Computed values

* Ca5Si3F (space group I4/mcm): r2SCAN convex hull distance ΔE_hull 6 meV per atom, cohesive energy 3.99 eV/atom, electronic density of states at the Fermi level N(EF) 0.34 per eV per atom, unenhanced Sommerfeld coefficient γ 7.29 mJ/(mol K²), crystallographic density Dx 2.36 g/cm3
* Sr2Au3ZnGe4 (space group No. 115): r2SCAN convex hull distance ΔE_hull 13 meV per atom, cohesive energy 3.59 eV/atom, electronic density of states at the Fermi level N(EF) 0.33 per eV per atom, unenhanced Sommerfeld coefficient γ 7.8 mJ/(mol K²), crystallographic density Dx 8.80 g/cm3, E_form (SOC) -0.518 eV/atom
* Cs3PaPu2Te6 (space group No. 12): r²SCAN+rVV10 convex hull distance ΔE_hull 0.0 meV per atom, cohesive energy 4.03 eV/atom, electronic density of states at the Fermi level N(EF) 0.89 per eV per atom, unenhanced Sommerfeld coefficient γ 25.1 mJ/(mol K²), crystallographic density Dx 6.37 g/cm3, E_form (SOC) -1.359 eV/atom
* Sc5HfCu6 (space group No. 65): r2SCAN convex hull distance ΔE_hull 13 meV per atom, cohesive energy 4.40 eV/atom, electronic density of states at the Fermi level N(EF) 0.59 per eV per atom, unenhanced Sommerfeld coefficient γ 16.6 mJ/(mol K²), crystallographic density Dx 6.41 g/cm3, E_form (SOC) -0.242 eV/atom
* V4Cr3Ru2 (space group P-3m1): r2SCAN convex hull distance ΔE_hull 49 meV per atom, cohesive energy 4.84 eV/atom, electronic density of states at the Fermi level N(EF) 0.34 per eV per atom, unenhanced Sommerfeld coefficient γ 7.20 mJ/(mol K²), crystallographic density Dx 7.86 g/cm3
* NiPt2O6 (space group No. 162): r2SCAN convex hull distance ΔE_hull 114 meV per atom, cohesive energy 4.27 eV/atom, electronic density of states at the Fermi level N(EF) 0.50 per eV per atom, unenhanced Sommerfeld coefficient γ 10.62 mJ/(mol K²), crystallographic density Dx 9.54 g/cm3, E_form (SOC) -0.625 eV/atom
* PuRhH3 (space group No. 221): r2SCAN convex hull distance ΔE_hull 14 meV per atom, cohesive energy 3.64 eV/atom, electronic density of states at the Fermi level N(EF) 0.69 per eV per atom, unenhanced Sommerfeld coefficient γ 8.15 mJ/(mol K²), crystallographic density Dx 11.35 g/cm3, E_form (SOC) -0.485 eV/atom
* BaRhSi3 (space group No. 107): r2SCAN convex hull distance ΔE_hull 73 meV per atom, cohesive energy 4.84 eV/atom, electronic density of states at the Fermi level N(EF) 0.35 per eV per atom, unenhanced Sommerfeld coefficient γ 4.05 mJ/(mol K²), crystallographic density Dx 5.56 g/cm3
* AuInAs2 (space group C2/m): r2SCAN convex hull distance ΔE_hull 54 meV per atom, cohesive energy 3.05 eV/atom, electronic density of states at the Fermi level N(EF) 0.22 per eV per atom, unenhanced Sommerfeld coefficient γ 2.12 mJ/(mol K²), crystallographic density Dx 8.57 g/cm3, E_form (SOC) -0.169 eV/atom
* Ti2PtGa (space group No. 123): r2SCAN convex hull distance ΔE_hull 10 meV per atom, cohesive energy 5.24 eV/atom, electronic density of states at the Fermi level N(EF) 0.60 per eV per atom, unenhanced Sommerfeld coefficient γ 5.68 mJ/(mol K²), crystallographic density Dx 9.64 g/cm3, E_form (SOC) -0.771 eV/atom
* Nb2MoSi2 (space group P4/mbm): r2SCAN convex hull distance ΔE_hull 36 meV per atom, cohesive energy 6.16 eV/atom, electronic density of states at the Fermi level N(EF) 0.54 per eV per atom, unenhanced Sommerfeld coefficient γ 6.35 mJ/(mol K²), crystallographic density Dx 7.32 g/cm3
* La2Rh2Al (space group Immm): r2SCAN convex hull distance ΔE_hull 28 meV per atom, cohesive energy 5.28 eV/atom, electronic density of states at the Fermi level N(EF) 0.67 per eV per atom, unenhanced Sommerfeld coefficient γ 7.90 mJ/(mol K²), crystallographic density Dx 7.60 g/cm3